Calculated properties

1. TaNbW2Se8 (space group P3m1), neutral W vacancy (site 1 of 2), 36-atom cell, from the pure elements: OFR2 (remark: doubtful: it includes the strain energy of another functional's geometry) defect formation enthalpy ΔH_f 4.79 eV
2. Fe2P-type Pt₂Ge (space group P6̄2m, No. 189), neutral vacancy on the platinum sublattice (VPt), Wyck. 3f, frac. coords [0.38, 0, 0], Pt-rich regime: DFT (r2SCAN) (remark: Another defect let the crystal relax to a form that is 11 meV per atom lower, so the crystal is unstable at 0 K, and these numbers are for the undistorted form) defect formation enthalpy ΔH_f 0.18 eV
3. Nb₈Ta₃ (space group C2/m, No. 12), neutral vacancy on the niobium sublattice (VNb) (next to 7 Nb and 1 Ta), 33-atom host supercell, Ta-rich regime: SCAN+rVV10 (remark: doubtful: it includes the strain energy of another functional's geometry) defect formation enthalpy ΔH_f 3.10 eV
4. MoW₂Ta (space group Fm3̄m, No. 225), neutral vacancy on the tungsten sublattice (VW), 32-atom host supercell, chemical potentials taken from the elemental phases: AM05 (remark: doubtful: it includes the strain energy of another functional's geometry) defect formation enthalpy ΔH_f 3.98 eV
5. Ta₂WTi₂C₅ (space group R3m, No. 160), neutral vacancy on the carbon sublattice (VC) (next to 3 Ti and 3 W), 40-atom host supercell, chemical potentials taken from the elemental phases: PET-MAD-S 1.6 (machine-learned potential) defect formation enthalpy ΔH_f 0.10 eV
6. MnRuRhSb (space group F-43m), neutral Mn vacancy, Mn-rich: DFT (r2SCAN) defect formation enthalpy ΔH_f 0.91 eV
7. TiNi5Si (space group P4/mmm), neutral Si-on-Ti antisite, 28-atom cell, from the pure elements: PET-OMat-S (machine-learned potential) defect formation enthalpy ΔH_f 0.33 eV
8. Ba2AgAuAs2 (space group P-6m2), neutral Ba vacancy, 24-atom cell, from the pure elements: DFT (PBEsol) (remark: doubtful) defect formation enthalpy ΔH_f 4.04 eV
9. RhRuLaAs₂ (space group I4̄m2, No. 119), neutral ruthenium self-interstitial (Ruᵢ), 25-atom host supercell, chemical potentials taken from the elemental phases: PET-OMAD-S (machine-learned potential) (remark: doubtful: it relaxed to a cell whose proportions differ from the given one's by over 8%) defect formation enthalpy ΔH_f 2.30 eV
10. SnPt2S4Se2 (space group P3m1), neutral S vacancy (site 4 of 4), 36-atom cell, from the pure elements: r2SCAN+rVV10 (remark: doubtful: it includes the strain energy of another functional's geometry) defect formation enthalpy ΔH_f 2.37 eV
11. Sc₄Y₃N₇ (space group R3̄m, No. 166), neutral scandium antisite on the yttrium site (ScY) (site 2 of 2), 42-atom host supercell, chemical potentials taken from the elemental phases: DFT-LDA (remark: doubtful: it includes the strain energy of another functional's geometry) defect formation enthalpy ΔH_f -0.15 eV
12. Ga5N2As3 (space group C2), neutral Ga interstitial, 30-atom cell, from the pure elements: PET-OMat-S (machine-learned potential) defect formation enthalpy ΔH_f 2.61 eV
13. CoIrCaSi₂ (space group I4̄m2, No. 119), neutral calcium antisite on the iridium site (CaIr), 25-atom host supercell, chemical potentials taken from the elemental phases: DFT (PBEsol) defect formation enthalpy ΔH_f 4.51 eV
14. PbSrBa₂Se₄ (space group P2/m, No. 10), neutral vacancy on the barium sublattice (VBa) (site 2 of 2), 32-atom host supercell, chemical potentials taken from the elemental phases: DFT-LDA (remark: doubtful: it includes the strain energy of another functional's geometry) defect formation enthalpy ΔH_f 7.51 eV
15. ordered Sn₀.₅Ge₀.₅SSe (space group P3m1, No. 156), neutral germanium self-interstitial (Geᵢ), 24-atom host supercell, chemical potentials taken from the elemental phases: PBEsol+D3(BJ) (remark: doubtful: it includes the strain energy of another functional's geometry) defect formation enthalpy ΔH_f -0.66 eV
16. ordered In₀.₃₇₅Ga₀.₆₂₅P (space group Amm2, No. 38), neutral lithium in an interstitial position (Liᵢ), 32-atom host supercell, chemical potentials taken from the elemental phases: hybrid DFT (HSE06) (remark: doubtful: it includes the strain energy of another functional's geometry) defect formation enthalpy ΔH_f 0.83 eV
17. GaTi₄Ge₇ (space group C2, No. 5), neutral gallium antisite on the germanium site (GaGe) (site 5 of 5), 48-atom host supercell, chemical potentials taken from the elemental phases: hybrid DFT (HSE06) (remark: doubtful: it includes the strain energy of another functional's geometry) defect formation enthalpy ΔH_f -0.05 eV
18. Pt₉Zr₂Y (space group P4/mmm, No. 123), neutral vacancy on the platinum sublattice (VPt) (site 1 of 4), 24-atom host supercell, chemical potentials taken from the elemental phases: DFT (PBEsol) defect formation enthalpy ΔH_f 2.08 eV
19. ordered Zr₀.₅Ti₁.₅CSe (space group P3m1, No. 156), neutral selenium self-interstitial (Seᵢ), 32-atom host supercell, chemical potentials taken from the elemental phases: DFT (PBEsol) defect formation enthalpy ΔH_f 6.36 eV
20. CuPd₇ (space group Fm3̄m, No. 225), neutral vacancy on the copper sublattice (VCu), 32-atom host supercell, Pd-rich regime: DFT (r2SCAN) (remark: doubtful) defect formation enthalpy ΔH_f 1.04 eV
21. Al₂CuRh₃ (space group P4/mmm, No. 123), neutral vacancy on the rhodium sublattice (VRh) (14-fold site), 24-atom host supercell, chemical potentials taken from the elemental phases: DFT (PBEsol) defect formation enthalpy ΔH_f 2.16 eV
22. GaAlO3 (space group R-3), neutral O vacancy, O-rich: hybrid DFT (HSE06) defect formation enthalpy ΔH_f 5.62 eV
23. Zn₄Mg₄As₂Te₃Se₂ (space group R3m, No. 160), neutral vacancy on the tellurium sublattice (VTe), Te-rich growth conditions: r2SCAN+rVV10 defect formation enthalpy ΔH_f 3.56 eV
24. ordered HfSe₀.₅Te₁.₅ (space group P3̄m1, No. 164), neutral lithium in an interstitial position (Liᵢ), 36-atom host supercell, chemical potentials taken from the elemental phases: r2SCAN+SOC (remark: doubtful: it includes the strain energy of another functional's geometry) defect formation enthalpy ΔH_f -1.27 eV
25. ZrRu3C (space group Pm-3m), neutral Zr vacancy, Zr-rich: DFT (r2SCAN) defect formation enthalpy ΔH_f 5.19 eV
26. Ba2TiRuO6 (space group P4/mmm), neutral O interstitial, 30-atom cell, from the pure elements: DFT (PBEsol) (remark: doubtful) defect formation enthalpy ΔH_f 2.14 eV
27. Zn2In2O5 (space group R3m), neutral Zn vacancy, Zn-rich: DFT (r2SCAN) defect formation enthalpy ΔH_f 5.91 eV
28. Li2NbF6 (space group P-31m), neutral Li vacancy, Li-rich: DFT (r2SCAN) defect formation enthalpy ΔH_f 2.50 eV
29. YBa₂B₂O₆Cl (space group P2₁/m, No. 11), neutral vacancy on the boron sublattice (VB) (site 1 of 2), 48-atom host supercell, chemical potentials taken from the elemental phases: DFT (r2SCAN) defect formation enthalpy ΔH_f 9.74 eV
30. ordered InP₀.₂₅As₀.₇₅ (space group Pmn2₁, No. 31), neutral vacancy on the arsenic sublattice (VAs) (site 2 of 3), 32-atom host supercell, chemical potentials taken from the elemental phases: DFT (PBEsol) (remark: doubtful) defect formation enthalpy ΔH_f 2.13 eV
31. Sc₅AsSe₄ (space group Immm, No. 71), neutral vacancy on the selenium sublattice (VSe) (site 1 of 2), 30-atom host supercell, chemical potentials taken from the elemental phases: DFT (r2SCAN) defect formation enthalpy ΔH_f 4.13 eV
32. AuPt₈ (space group I4/mmm, No. 139), neutral vacancy on the platinum sublattice (VPt) (next to 1 Au and 11 Pt), 27-atom host supercell, Pt-rich regime: DFT (r2SCAN) defect formation enthalpy ΔH_f 0.78 eV